r2SCAN+rVV10 predicts that Bi2Sn3Te2S4 [R-3m] has a ΔE_hull of 55 meV atom⁻¹, a cohesive energy of the solid of 3.37 eV per atom, a crystal density of 6.32 g cm⁻³ and a formation enthalpy with spin-orbit coupling of -0.339 eV per atom.
r2SCAN+rVV10 predicts that C20H24N2O10 [P-1] has a ΔE_hull of 153 meV atom⁻¹, a cohesive energy of the solid of 4.90 eV per atom and a crystal density of 1.62 g cm⁻³.